DFT results

Calculations on Zn4SiS6 (Cc) with r²SCAN yield an ε_inf of 5.63, a phonon contribution to the static permittivity of 4.47, an optical index n of 2.37, a birefringence magnitude of 0.025, a normal-incidence reflectivity from ε∞ of 0.166 and an electronic polarizability αe of 31.4 Å³ per formula unit.

With HSE06 + spin-orbit coupling, we obtain for the Al0.9375Ga0.0625P0.0625Sb0.9375/MgS0.4375Se0.0625Te0.5 heterojunction on AlSb(110) a valence band step from MgS0.4375Se0.0625Te0.5 to Al0.9375Ga0.0625P0.0625Sb0.9375 of 1.440 eV, a computed band gap Eg of Al0.9375Ga0.0625P0.0625Sb0.9375 of 1.458 eV and a computed band gap Eg of MgS0.4375Se0.0625Te0.5 of 2.649 eV.

Calculations on Ag2Au2Zn (C2/c, No. 15) with r²SCAN yield an unscreened Drude plasma frequency ħω_p of 7.42 eV, a smallest principal Drude plasma energy ħω_p of 7.14 eV, a localised surface plasmon Q factor (−ε1/ε2) for 633 nm light of 3.4, an opaque-surface solar absorptance α_sol of 15 %, a T_vis of a 10 nm film of 42 % and a width of the photon-energy range with hyperbolic dispersion of 0.00 eV.

Calculations on Tl6TaVS8 (P-43m) with r²SCAN+rVV10 yield a mean Tl Bader volume of 28.9 Å3, a mean Ta Bader volume of 14.4 Å3, a mean V Bader volume of 9.8 Å3 and a mean S Bader volume of 29.7 Å3.

With HSE06, we obtain for AgGaS4Zn2 (I-42m, No. 121) a computed bandgap energy of 2.65 eV.

With r²SCAN with HSE06 band edges, we obtain for a carbon atom occupying a nitrogen lattice site in AlGa3N4 (Cm, No. 8) (Wyckoff position 2a at (0.44, 0, 0.77), chemical potentials most favourable to the defect) an energy of defect formation with the Fermi level at the gap centre of 1.99 eV.

With r²SCAN, we obtain for CaF6Pt (R-3, No. 148) a mn* parallel to the (001) plane of 6.0 m_e and a conduction-band effective mass along c of 5.6 m_e.

With RPBE, we obtain for CeSi (Pnma, No. 62) a formation energy from the elements of -0.67 eV per atom.

Calculations on O8Ta2Zn3 (Cmce, No. 64) with r²SCAN yield a highest Γ-point phonon frequency of the simulation cell of 871.6 cm-1.

Calculations on La2Rh3CuAs4 (P-4m2) with r²SCAN yield a plasma energy of 3.78 eV, a vF,rms of 4.92 ×10⁵ m/s, a λ × ρ0 of 17.9 ×10⁻¹⁶ Ω m², a smallest intraband plasma frequency of 2.07 eV, an ωp,max of 4.39 eV and a figure of merit ρλ along the optimal transport axis of 13.4 ×10⁻¹⁶ Ω m².

Calculations on Al11LaRh (C2/m, No. 12) with r²SCAN yield a mean La Bader volume of 22.3 Å3, a mean Rh Bader volume of 31.3 Å3 and a mean Al Bader volume of 15.4 Å3.

With HSE06, we obtain for K2HfSi3O9 (P63/m) a computed Eg^dir of 6.78 eV, a computed Eg (with SOC) of 6.58 eV, a theoretical density of 3.77 g/cm³ and a decomposition energy (negative if stable) of -15 meV/atom.

Calculations on Mo5Ta (Cmmm, No. 65) (+2% biaxial strain parallel to (001)) with EAM (force field) yield a min. optical phonon freq. at Γ (imag. as negative) of 135.9 cm-1.

With LAK, we obtain for SrNi2In3 (P6/mmm) a mean atomic volume of 22.4 Å³ per atom.

With r²SCAN, we obtain for AgGa14Mg (P4/mmm, No. 123) a density of states at the Fermi energy of 0.34 per eV per atom.

Calculations on AgCaGaLa (F-43m, No. 216) (fixed CaLaCuGa cell) with r²SCAN yield a min. optical phonon freq. at Γ (imag. as negative) of 81.15 cm-1.